Computed values

La2Ni2Ga (space group C2/c) by DFT-r2SCAN => colour CIELAB (L*) 79, colour CIELAB (a*) 0.00, colour CIELAB (b*) -1, colour CIELAB (C*) 1
CaIn2Zn2 (space group I4/mmm, No. 139) by DFT-r2SCAN => colour CIELAB (L*) 81, colour CIELAB (a*) 4, colour CIELAB (b*) -3, colour CIELAB (C*) 5